Computed values

crystal; space group; functional; result
BaSrCu4O4; I-4m2; PET-OMAD-S (machine-learned potential); "volume of the unit cell 305.3 Å³; number of atoms in the cell 20"
fluorite-type SrCl₂; -; r2SCAN; "volume of the unit cell 342.2 Å³; number of atoms in the cell 12"
Mn₂WB₄; Immm; r2SCAN; volume of the unit cell (14 atoms) 119.6 Å³
CuAsO₄; I4₁md; PBEsol; "volume of the unit cell 230.8 Å³; number of atoms in the cell 24"